First-principles data

chalcopyrite GaCuS₂ by r2SCAN meta-GGA → bulk modulus 86 GPa [observed: bulk modulus 96 GPa (gallite, isothermal, static compression)]
orthorhombic PdBa₄Si₃ in Pmm2, No. 25 by r2SCAN meta-GGA → bulk modulus 30 GPa
tetragonal MoV₂Ge₂ in P4/mbm, No. 127 by PET-OMAD-S (machine-learned potential) → bulk modulus 179 GPa
Rh2NiInB in P4/mmm by DFT (PBEsol) → bulk modulus 210 GPa
rhombohedral Pd₆Sr₂Si in R-3m, No. 166 by r2SCAN meta-GGA → bulk modulus 107 GPa
tetragonal SnCo₈Fe₇ in I4/mmm, No. 139 by r2SCAN meta-GGA → bulk modulus 190 GPa
monoclinic AlAgBa₃ in P2₁/m, No. 11 by r2SCAN meta-GGA → bulk modulus 17 GPa
MgTi2Fe8Ga in R3m by r2SCAN meta-GGA → bulk modulus 112 GPa
ZnPdSeO6 in P-31c by r2SCAN+rVV10 → bulk modulus 164 GPa
monoclinic BiAgSr₂S₄ in P2/m, No. 10 by r2SCAN+rVV10 → bulk modulus 62 GPa
HfScCu in P4/mmm by PET-OMat-S (machine-learned potential) → bulk modulus 88 GPa
SrLa2S2H4 in I4/mmm by PBEsol+D3(BJ)+SOC → bulk modulus 72 GPa
Ba2Mn3Sb2O2 in I4/mmm by r2SCAN meta-GGA → bulk modulus 55 GPa
orthorhombic PtNiTiSc₃ in Pmma, No. 51, periodic 2/2 multilayer by MACE-MPA-0 (machine-learned potential) → bulk modulus 97 GPa
cubic BiSrK in F-43m, No. 216 by PET-OMat-S (machine-learned potential) → bulk modulus 19 GPa
monoclinic In₅Ir₂Ti₄ in P2/m, No. 10 by r2SCAN meta-GGA → bulk modulus 114 GPa
orthorhombic SnSc₄Se₃ in Cmmm, No. 65 by DFT (PBEsol) → bulk modulus 82 GPa
Pb3Sn in Pm-3m by r2SCAN+rVV10 → bulk modulus 48 GPa
triclinic CrTiO₈S in P1, No. 1 by r2SCAN meta-GGA → bulk modulus 34 GPa
YRh2Pd3 in Cmmm by r2SCAN meta-GGA → bulk modulus 171 GPa
Hf2Nb9Tc in P4/mmm by r2SCAN meta-GGA → bulk modulus 166 GPa
tetragonal MoC in I4₁md, No. 109 by r2SCAN meta-GGA → bulk modulus 368 GPa
monoclinic MnZnF₄ in P2₁/c, No. 14 by r2SCAN+U → bulk modulus 104 GPa
Fe7Ga5Al19 in R3 by r2SCAN meta-GGA → bulk modulus 134 GPa